Calculated properties

C6Cl6 in P21/c, +1% biaxial strain in the (100) plane, other dimensions held by HSE06+D3 (remark: doubtful) → hole effective mass (harmonic mean over directions) 3.657 m0
Pb3Te2At2 in C2/m by r2SCAN+rVV10 → electron DOS mass mde 0.37 m0, conduction-band effective DOS at 300 K 5.7e+18 cm^-3, spacing of the two lowest CBs 0.38 eV, hole mass 0.22 m0, m*_DOS,h 0.54 m0, effective density of states for holes at T = 300 K 1e+19 cm^-3
amorphous GeO2 on 4H-SiC by r2SCAN with hybrid band edges (remark: a learned potential made the glass; this method failed a lab check: barrier for electrons) → ΔEc (barrier for electrons) 0.054 eV
La3SbO7 in Cmcm, p-type conduction by HSE06+SOC → maximum PF/τ at 300 K 7.7 ×10¹⁰ W/(m K² s), maximum PF/τ at 600 K 17 ×10¹⁰ W/(m K² s), maximum PF/τ at 900 K 20 ×10¹⁰ W/(m K² s)
K2CdCr2O8·2H2O in P-1 by r2SCAN shifted to the HSE06 gap → n(589 nm) at 14° from c 1.90, refractive index at 589 nm in a direction 18° from the a axis 1.91, refractive index at 589 nm nearly normal to the ac plane 1.93
Bi25FeO39 in R3 by r2SCAN+U → oxygen 2p occupation number per atom 5.0, mean energy of the filled oxygen 2p states measured from the valence band edge -2.42 eV
FeGa2 in P4/mmm by SCAN (remark: not the ground state; doubtful) → DOS near EF (about ±0.2 eV) 0.657 states/eV per atom, average Fermi velocity 4.231 10⁵ m/s
Sc6Pt5Sn in P2/m by DFT-r2SCAN → DOS at EF 0.51 per eV per atom